Computed values

We ran r²SCAN+rVV10 on NdBi3O4Cl4 in Pmm2 and found that its free path beyond which half of the heat is carried at 300 K by the Boltzmann equation in r2SCAN is 17.5 nm and its share of the heat-carrying phonons' scattering that is by four-phonon collisions in r2SCAN at 300 K is 7.5 %.
We ran DFT (r2SCAN) on ZrTiRu₂Rh₂Al₂ in R3̄m, rhombohedral and found that its free path beyond which half of the heat is carried at 300 K by the Boltzmann equation in r2SCAN is 52.2 nm and its share of the heat-carrying phonons' scattering that is by four-phonon collisions at 300 K by the Boltzmann equation in r2SCAN is 3.0 %.